{"compound": "CoRh4", "space_group": "R-3m", "method": "DFT (r2SCAN)", "cell volume V (hexagonal axes, 15 atoms) [Å³]": 199.3}